DFT results

layered perovskite Ca3Ti2O7, n-type carriers
functional: HSE06 with spin–orbit coupling
thermoelectric power (TEP) at 900 K with doping of 1e+18 per cubic centimetre: -683 uV/K
thermoelectric power (TEP) at 900 K with doping of 1e+19 per cubic centimetre: -485 uV/K
thermoelectric power (TEP) at 900 K with doping of 1e+20 per cubic centimetre: -287 uV/K
thermoelectric power (TEP) at 900 K with doping of 1e+21 per cubic centimetre: -101 uV/K

monoclinic Al2O3(100)/rutile RuO2(101)
functional: r2SCAN+rVV10
remark: this method missed its lab check
optical dielectric constant of the film along the surface normal: 3.02

FrCaBiCl6 (francium calcium bismuth chloride) [P312]
functional: r2SCAN+rVV10
Bi-site Vzz: -0.177 ×10²¹ V/m²
bismuth electric field gradient (EFG) asymmetry parameter: 0.00
abs(CQ) for Bi: 1.80 MHz
max. NQR freq. (Bi): 0.301 MHz
Cl-site Vzz: 8.12 ×10²¹ V/m²
chlorine electric field gradient (EFG) asymmetry parameter: 0.39

In2CrTiF8 [P-1]
functional: r2SCAN+U+rVV10
AFM ordering temperature (TN): 19 K
T_MFA: 43 K
Curie–Weiss θ: 6.1 K
magnon bandwidth: 26 meV
spin-wave velocity along the fastest direction: 2.8 km s⁻¹
minimum magnon velocity v_min: 0.26 km s⁻¹

Pm-3m AuZn(110) on P-3m1 HfS2(0001)
functional: r2SCAN+rVV10
remark: this method failed a lab check: work of separation
ideal work of separation: 0.54 J/m2

MgAl2Si10O24 [P1]
functional: r2SCAN meta-GGA
calculated band gap: 5.3 eV

Be2GeO4 [I-42m]
functional: r2SCAN meta-GGA
incompressibility: 143 GPa

TlSrScBr6 [P-31c]
functional: r2SCAN+rVV10
average volume per atom: 35 Å^3/atom

Rb2PaU3O12 (rubidium protactinium uranium oxide) [R-3m]
functional: HSE06 hybrid DFT
maximum absolute local magnetic moment on U (atomic-sphere integration): 0.85 μ_B

Li2MgPuSe4 [P2/m]
functional: r2SCAN meta-GGA
energy offset ΔE to the next same-spin valence band: 0.01 eV

MgMnO2 (magnesium manganese oxide) [R-3m]
functional: r2SCAN+U and HSE06
optical permittivity ε_opt: 3.72
ionic permittivity: 11.3
index of refraction: 1.93
n_max − n_min: 0.015
reflectivity below the band gap: 0.101
optical polarizability: 4.61 Å³ per formula unit

Na3NiSc2O6 [C2/m]
functional: r2SCAN+U
average volume per atom: 11 Å^3/atom

LiCuZrS3 (lithium copper zirconium sulfide) [P21/m]
functional: r2SCAN shifted to the HSE06 gap
n(0): 2.99
optical permittivity ε_opt: 8.91
optical constant n at 589 nm: 3.40
optical birefringence (λ → ∞): 0.445
birefringence at a wavelength of 589 nm: 0.722
lowest photon energy with direct absorption coefficient α_dir ≥ 1 μm⁻¹: 1.36 eV

Pd8Ga2Ge (palladium gallium germanide) [C2/m]
functional: r2SCAN meta-GGA
unscreened intraband plasma energy: 4.05 eV
unscreened plasma energy (minimum over polarisation directions): 3.70 eV
−ε′/ε″ (633 nm): 0.28
percentage of solar radiation absorbed by an opaque slab: 39 %
T_vis of a 10 nm film: 27 %
width of the hyperbolic region: 0.00 eV

ZnFeAuSe3 [P21]
functional: r2SCAN+rVV10
density: 6.80 g/cm^3
formation energy ΔEcp relative to the most competing phases: 53 meV per atom
atomization energy per atom: 3.48 eV/atom
DOS at EF: 0.18 per eV per atom

HfFe4Cu intermetallic [F-43m]
functional: optB88-vdW
magnetic moment: 1.2 μB/atom

Fr3MnCl5 (francium manganese chloride) [I4/mcm]
functional: r2SCAN+U+rVV10
Mn magnetic moment: 4.30 μ_B

TiTe2 (titanium telluride) [R-3m]
functional: r2SCAN+rVV10
formation energy per atom: -0.8 eV/atom
observed: TiTe2 (P-3m1): formation enthalpy -50.9 kcal/mol

BePbPSb [Cc]
functional: DFT (PBEsol)
average volume per atom: 24 Å^3/atom

BaAg2InGe (barium silver indium germanide) [Imm2]
functional: r2SCAN meta-GGA
Drude plasma frequency: 4.00 eV
Fermi-surface rms average of vF: 5.77 ×10⁵ m/s
bulk resistivity × electron mean free path: 21.4 ×10⁻¹⁶ Ω m²
minimum unscreened plasma frequency: 3.28 eV
maximum plasma energy ħω_p: 4.54 eV
ρ0λ along the best axis: 19.6 ×10⁻¹⁶ Ω m²

Ag2Ga2Sn intermetallic [P4/mbm]
functional: r2SCAN meta-GGA
Ag-site Vzz: -1.02 ×10²¹ V/m²
silver electric field gradient (EFG) asymmetry parameter: 0.65
Ga-site Vzz: 5.23 ×10²¹ V/m²
gallium electric field gradient (EFG) asymmetry parameter: 0.92
abs(CQ) for Ga: 21.6 MHz
max. NQR freq. (Ga): 12.2 MHz

GdV2O4 (gadolinium vanadium oxide) [Pnma]
functional: HSE06 hybrid DFT
largest site-resolved magnetic moment: 6.85 μ_B
magnetization: 0.00 T
energy of the lowest non-ferromagnetic order relative to the ferromagnetic state: -51 meV per magnetic atom

C12H10Br4Hg2N4 [P-1]
functional: r2SCAN with spin–orbit coupling
remark: The holes are so heavy that they may hop rather than move in bands, which the calculation assumes
undoped electrical conductivity over relaxation time at 900 K: 4.9e-05 ×10¹⁸ per Ω m s

GaAlO3 [R32]
functional: r2SCAN meta-GGA
lattice contribution to the thermal conductivity along a at 300 K (Boltzmann transport, r2SCAN functional): 14.28 W/mK
lattice thermal conductivity along the b axis at 300 K (BTE, r2SCAN): 14.28 W/mK
lattice thermal conductivity along the c axis at 300 K (BTE, r2SCAN): 15.73 W/mK
phonon mean free path at 50% cumulative lattice thermal conductivity at 300 K (BTE, r2SCAN): 63.3 nm
mean κ_lat at 300 K with no phonon–isotope scattering (r2SCAN phonon BTE): 14.87 W/mK
four-phonon (4ph) share of scattering among the phonons responsible for heat transport at 300 K from the Peierls–Boltzmann equation in r2SCAN: 3.0 %